Simulation summary

We ran DFT (r2SCAN) on La3BO3N2 (space group Pnma) (at 300 kelvin) and found that its lattice thermal conductivity within one 100 nm grain (a) is 1.9 W/(m K), its lattice thermal conductivity within one 100 nm grain (b) is 3.3 W/(m K) and its lattice thermal conductivity within one 100 nm grain (c) is 1.9 W/(m K). When In3Ir2Ca2Ge (space group Cm) is calculated with DFT (r2SCAN), the absorption of a small sphere in water (400 to 700 nm) is 20 μm²/μm³ and the absorption of a small sphere in water (700 to 1350 nm) is 5.9 μm²/μm³. We ran r²SCAN+rVV10 on Hf3SbS8 (space group R-3m) and found that its bulk modulus is 37 GPa. When Al2Ga3TlSb6 (space group P3m1) is calculated with DFT (PBEsol), the lowest optical phonon at the zone centre (negative if imaginary) is 21.28 cm⁻¹. When the (010) surface of Sn2Ge3Se4Te (space group Cm) (6.1 Å film) is calculated with hybrid DFT (HSE06), the computed band gap is 1.00 eV. We ran r²SCAN with spin–orbit coupling on Sr3Ge2N2 (space group P21/m) (remark: The undoped crystal's own electrons and holes change the coefficient by 10 μV/K or more up to 10²¹ per cm³ at 300 K, up to 10²¹ at 600 K and up to 10²¹ at 900 K, and the second set's often at heavier doping and lower temperature too. Those values, of which some even have their sign reversed, hang on the overlap, and on giving electrons and holes the same relaxation time. r2SCAN can close a real gap. HSE06 gives these bands no gap) and found that its undoped conductivity over relaxation time (best conducting, 300 K) is 310 ×10¹⁸ per Ω m s, its undoped conductivity over relaxation time (best conducting, 600 K) is 310 ×10¹⁸ per Ω m s, its undoped conductivity over relaxation time (best conducting, 900 K) is 300 ×10¹⁸ per Ω m s, its undoped conductivity over relaxation time (second, 300 K) is 7.6 ×10¹⁸ per Ω m s, its undoped conductivity over relaxation time (second, 600 K) is 7.5 ×10¹⁸ per Ω m s and its undoped conductivity over relaxation time (second, 900 K) is 7.4 ×10¹⁸ per Ω m s. When BaK2HfSe3S (space group P1) is calculated with AM05 (remark: doubtful: it includes the strain energy of another functional's geometry), the energy of formation is -1.47 eV/atom. When a film of rhombohedral LaAlO3(01-12) on CaO(100) is calculated with r²SCAN+rVV10, the shortest distance across is 2.29 Å. We ran DFT (r2SCAN) on Zr2Rh5Si (space group Pbam) and found that its permittivity at 633 nm (ε1) is 15 and its permittivity at 633 nm (ε2) is 28. When Al2AuCu5 (space group Pbam) is calculated with DFT (r2SCAN), the electrons per atom (filled shells, Cu 3d) is 9.8, the band centre from the Fermi level (filled shells, Cu 3d) is -3.41 eV, the electrons per atom (filled shells, Au 5d) is 9.6, the band centre from the Fermi level (filled shells, Au 5d) is -5.84 eV, the electrons per atom (filled shells, Al 3p) is 2.7 and the band centre from the Fermi level (filled shells, Al 3p) is -4.20 eV. When the Al2CuCo(110) surface (space group Fm-3m) (4.1 Å thick film) is calculated with EAM (force field), the surface energy is 1.23 J/m2. When ordered In0.25Ga0.75P (space group P3m1) is calculated with hybrid DFT (HSE06), the computed smallest direct gap is 1.682 eV.